{"compound": "rhombohedral barium bismuth oxide", "method": "HSE06", "unit-cell volume (hexagonal axes) [Å³]": 493.0, "number of atoms in the cell": 30}